DFT results

Q: What does DFT (r2SCAN) give for monoclinic Ca8Mg2Cu (C2/m)?
A: The R at λ = 450 nm is 52 %, the R at λ = 550 nm is 66 %, the R at λ = 633 nm is 72 % and the R at λ = 650 nm is 72 %.

Q: What does DFT (r2SCAN) give for tetragonal LaPd2B2C (I4/mmm)?
A: The principal component of the electric field gradient at the lanthanum site is 4.94 ×10²¹ V/m², the electric field gradient asymmetry η at the lanthanum nucleus is 0.00, the unsigned quadrupole coupling constant (QCC) of La is 24.6 MHz, the highest ν_NQR(La) is 5.27 MHz, the principal component of the electric field gradient at the palladium site is 14.2 ×10²¹ V/m² and the electric field gradient asymmetry η at the palladium nucleus is 0.00.

Q: What does r²SCAN+rVV10 give for amorphous Si70Y30 oxynitride with 31% N (remark: a learned potential made the glass; this method failed its lab check; its conductivities tend to be low)?
A: The Allen-Feldman thermal conductivity at room temperature is 0.831 W/m-K and the thermal diffusivity D at room temperature is 0.405 mm²/s.

Q: What does DFT (PBEsol) give for rhombohedral KSnP (R3m)?
A: The lowest zone-center optical phonon frequency (negative if imaginary) is 94.44 cm^-1.

Task: estimate the DFT (r2SCAN) result for orthorhombic AgCuIrO4 (Imma).
Answer: absolute value of the spin moment μS at the Cu site (SOC included) 0.40 μB and absolute value of the spin moment μS at the O site (SOC included) 0.05 μB

Task: estimate the DFT (r2SCAN) result for trigonal Mn3Si2Se6 (P-31c).
Answer: net spin moment 0.45 Bohr magnetons per atom

Task: estimate the r²SCAN+rVV10 result for triclinic C10H12IN3O (P-1).
Answer: electron density-of-states effective mass 8.9 m₀, effective density of states in the conduction band at room temperature 6.6e+20 cm^-3, energy separation to the next conduction band 0.01 eV, hole mass 16 m₀, density of states effective mass of holes 9.6 m₀ and VB effective density of states at room temperature 7.4e+20 cm^-3

Q: What does hybrid DFT (HSE06) give for tetragonal Sc2TiNbGe2 (P-4m2)?
A: The average DOS within approximately ±0.2 eV of the Fermi level is 0.513 states/eV per atom.